Cu2C4N2H3SCl (P-1) was studied in hybrid DFT (HSE06), where its theoretical layer band gap equals 2.31 eV.
Within DFT (r2SCAN), TiV3Ru4 (Pmmm) is found to have a log moment slope with log volume of 4.11 and a hydrostatic bulk modulus of 243 GPa.
HgPbSeTe (P4mm) (with the lattice vectors of PbSnSeTe) was studied in rSCAN, where its density of states within about 0.2 eV of the Fermi level equals 0.550 states/eV per atom.
Sc4C3 (I-43d) was studied in Boltzmann equation in r²SCAN, where its share of the lattice thermal conductivity that is tunnelling between modes at 300 K by the Boltzmann equation in r2SCAN equals 7.31 %, its ratio of the best direction's lattice thermal conductivity to the worst's at 300 K by the Boltzmann equation in r2SCAN equals 1.00, its lattice thermal conductivity in its worst direction at 300 K by the Boltzmann equation in r2SCAN equals 10.56 W/(m K), its mean width of the phonons, as a share of their frequency, at 300 K by the Boltzmann equation in r2SCAN equals 1.03 % and its mean lattice thermal conductivity at 300 K by the Boltzmann equation in r2SCAN equals 10.56 W/(m K).
Within hybrid DFT (HSE06), fluorine on the selenium site (F_Se) in MgCu2SiSeS3 (Cm) is found to have a transition level above valence band (+1/-1) of 1.70 eV and a transition level below conduction band (+1/-1) of 0.99 eV.
Within DFT (r2SCAN), AgNiTi (I4mm) is found to have a unscreened plasma energy of free electrons of 3.71 eV, a least unscreened plasma energy over polarisations of 2.49 eV, a lowest plasmon of 11.83 eV, a sunlight absorbed by an opaque piece of 48 %, a daylight through a 10 nm film of 19 % and a width of hyperbolic range of 0.08 eV.
Rb2Np2S5 (Cmce) was studied in r²SCAN+rVV10, where its volume equals 25.7 Å³ per atom.
A neutral palladium vacancy (v_Pd) in palladium (Fm-3m) (palladium-rich environment) was studied in DFT (r2SCAN), where its unrelaxed formation energy equals 1.35 eV and its change of net moment equals -0.4 μB.
Ga2La3Ge4 (C2/m) was studied in DFT (r2SCAN), where its field gradient Vzz (Ga) equals -3.53 ×10²¹ V/m², its field gradient's asymmetry (Ga) equals 0.13, its quadrupole coupling size (Ga) equals 14.6 MHz and its highest NQR line (Ga) equals 7.31 MHz.
Electrons in Y2VO8As (I-4m2) was studied in r²SCAN+SOC, where its highest power factor over relaxation time (300 K) equals 5.5 ×10¹⁰ W/(m K² s), its highest power factor over relaxation time (600 K) equals 11 ×10¹⁰ W/(m K² s) and its highest power factor over relaxation time (900 K) equals 13 ×10¹⁰ W/(m K² s).
Within DFT-PBEsol, a neutral native copper interstitial (Cu_i) in Ga4InCu3Y2 (P-4m2) (30 atoms per supercell) is found to have a density of states within about 0.4 eV of the Fermi level of 0.337 states/eV per atom.
AuSc3 (Pnma) was studied in DFT (r2SCAN), where its volume equals 22.0 Å³ per atom.